Computed values

cubic Zn4Te3S in P-43m by PBEsol → density 5.487 g/cm³, mean distance to the nearest neighbour 2.471 Å, lattice constant a 5.893 Å, mean distance from S to its 4 nearest neighbours 2.386 Å, mean distance from Te to its 4 nearest neighbours 2.612 Å
monoclinic NpGaNaO5 in C2/c by r²SCAN shifted to the HSE06 gap → refractive index at 589 nm (along b) 2.00, refractive index at 589 nm (at 5° from a) 2.01, refractive index at 589 nm (nearly perpendicular to the ab plane) 2.05
trigonal VBiKBr6 in P-31c by r²SCAN+U+rVV10 → site moments (V) 2.59 μB
NdGaO3 in Pnma by PBE → highest phonon at Γ with LO-TO splitting 632 cm⁻¹